Computed values

Task: estimate the HSE06 with spin–orbit coupling result for electrons in Sb2SiTe4 in R-3m.
Answer: Seebeck coefficient at 600 K (doping 1e+19 per cm³) -232 μV/K, Seebeck coefficient at 600 K (doping 1e+20 per cm³) -155 μV/K and Seebeck coefficient at 600 K (doping 1e+21 per cm³) -108 μV/K

Q: What does r²SCAN give for U3Ni2P4 in C2/m, #12?
A: The formation energy is -1.0 eV per atom.

Q: What does r2SCAN+rVV10 give for P4/mmm NbIr(101) on P42/mnm GeO2(110)?
A: The shortest distance across is 2.15 Å and the interface dipole is -1.53 eV.

Q: What does r²SCAN give for Mg4CdS5 in I-4m2, #119 (at a temperature of 600 K)?
A: The cubic forces at classical thermal displacements percent of harmonic is 29, the four phonon percent of heat carrying phonons scattering is 22 and the tunnelling percent of conductivity is 4.

Q: What does HSE06 give for SrPbO2 in P21/m, #11?
A: The calculated band gap is 3.2 eV.

Task: estimate the r2SCAN+rVV10 result for a C2/c CaAl4O7(100)/P212121 BaGeO3(001) junction.
Answer: work of separation 1.12 J/m², shortest distance across 1.82 Å and interface dipole 1.09 eV

Task: estimate the r²SCAN result for MgCu3Al2 in P4/mmm, #123.
Answer: volume 14 Å³ per atom

Task: estimate the r2SCAN+rVV10 result for NaTlCdTe2 in C2/m.
Answer: volume 33 Å³ per atom